Computed values

orthorhombic KAgO<sub>2</sub> in Pmmm, No. 47 was studied in r²SCAN shifted to the HSE06 gap, where its index of refraction for a-polarized light (589 nm) equals 2.69, its index of refraction along b at a wavelength of 589 nm equals 1.71 and its real part of the refractive index for E ∥ c at 589 nm equals 2.43.

monoclinic Sr<sub>4</sub>CrMoO<sub>8</sub> in C2/m, No. 12 was studied in r²SCAN+U shifted to the HSE06 gap, where its index of refraction along b at a wavelength of 589 nm equals 2.19, its principal refractive index at 589 nm (44° from a) equals 2.29 and its index of refraction at 589 nm for light polarized 45° from the c-axis equals 2.65.

monoclinic Cs<sub>4</sub>HClF<sub>2</sub> in P2/m, No. 10 was studied in r²SCAN+rVV10 shifted to the HSE06 gap, where its index of refraction along b at a wavelength of 589 nm equals 1.62, its index of refraction for a-polarized light (589 nm) equals 1.62 and its n(589 nm, E ⊥ ab) equals 1.63.

rhombohedral perovskite BiAlO<sub>3</sub> was studied in r²SCAN shifted to the HSE06 gap, where its ordinary index n<sub>o</sub> at 589 nm (E ⊥ c) equals 2.38 and its real part of the refractive index for E ∥ c at 589 nm equals 2.32.

triclinic C<sub>18</sub>H<sub>18</sub>GeSn in P-1, No. 2 was studied in r²SCAN+rVV10 shifted to the HSE06 gap, where its refractive index for 589 nm light polarised at an angle of 45° to the b-axis equals 1.79, its principal refractive index at 589 nm (25° from a) equals 1.86 and its refractive index at 589 nm in another direction 45° from the b axis equals 1.94.

Within r²SCAN shifted to the HSE06 gap, monoclinic TlAgHfS<sub>3</sub> in P2<sub>1</sub>/m, No. 11 is found to have a principal refractive index at 589 nm (6° from a) of 2.91, an index of refraction along b at a wavelength of 589 nm of 3.07 and an index of refraction at 589 nm almost perpendicular to the ab-plane of 3.10.

monoclinic C<sub>16</sub>H<sub>12</sub>CuN<sub>4</sub>O<sub>4</sub> in C2/c, No. 15 was studied in r²SCAN+rVV10 shifted to the HSE06 gap, where its index of refraction at 589 nm for light polarized 36° from the c-axis equals 1.68, its index of refraction along b at a wavelength of 589 nm equals 1.75 and its principal refractive index at 589 nm (32° from a) equals 1.89.

Within r²SCAN shifted to the HSE06 gap, monoclinic Cd<sub>2</sub>MnS<sub>3</sub> in Cm, No. 8 is found to have an index of refraction at 589 nm for light polarized 50° from the c-axis of 2.38, a refractive index for 589 nm light polarised at an angle of 30° to the b-axis of 2.39 and a principal refractive index at 589 nm (29° from a) of 2.41.

Within r²SCAN shifted to the HSE06 gap, kotoite-type Cd<sub>3</sub>(BO<sub>3</sub>)<sub>2</sub> is found to have an index of refraction for a-polarized light (589 nm) of 1.86, an index of refraction along b at a wavelength of 589 nm of 1.83 and a real part of the refractive index for E ∥ c at 589 nm of 1.85.

Rb2K2HgAs2 in R-3m was studied in r²SCAN+rVV10 shifted to the HSE06 gap, where its ordinary index n<sub>o</sub> at 589 nm (E ⊥ c) equals 2.51 and its real part of the refractive index for E ∥ c at 589 nm equals 3.70.

monoclinic SrCuCoF<sub>6</sub> in C2, No. 5 was studied in r²SCAN+U shifted to the HSE06 gap, where its index of refraction at 589 nm for light polarized 29° from the c-axis equals 1.46, its principal refractive index at 589 nm (31° from a) equals 1.50 and its index of refraction along b at a wavelength of 589 nm equals 1.50.

In the lab, TiS2 (P-3m1) shows a refractive index of 3.79 (at 589 nm, only one index listed). Within r²SCAN+rVV10 shifted to the HSE06 gap, 1T-TiS2 in P-3m1 is found to have an ordinary index n<sub>o</sub> at 589 nm (E ⊥ c) of 4.75 and a real part of the refractive index for E ∥ c at 589 nm of 3.62.

CuCrGeS4 in Imma was studied in r²SCAN shifted to the HSE06 gap, where its index of refraction for a-polarized light (589 nm) equals 3.68, its index of refraction along b at a wavelength of 589 nm equals 3.78 and its real part of the refractive index for E ∥ c at 589 nm equals 3.89.

Within r²SCAN+rVV10 shifted to the HSE06 gap, CsTl3Se2 in C2/m is found to have a refractive index n at 589 nm for polarisation normal to (100) of 3.40, an index of refraction along b at a wavelength of 589 nm of 3.73 and a real part of the refractive index for E ∥ c at 589 nm of 3.88.

monoclinic Ba<sub>3</sub>B<sub>10</sub>O<sub>17</sub>Br<sub>2</sub> in C2/c, No. 15 was studied in r²SCAN shifted to the HSE06 gap, where its index of refraction at 589 nm for light polarized 17° from the c-axis equals 1.68, its principal refractive index at 589 nm (30° from a) equals 1.71 and its index of refraction along b at a wavelength of 589 nm equals 1.71.

monoclinic RbBiClF<sub>3</sub> in C2/m, No. 12 was studied in r²SCAN shifted to the HSE06 gap with spin–orbit coupling, where its index of refraction at 589 nm for light polarized 19° from the c-axis equals 1.68, its index of refraction along b at a wavelength of 589 nm equals 1.70 and its principal refractive index at 589 nm (33° from a) equals 1.76.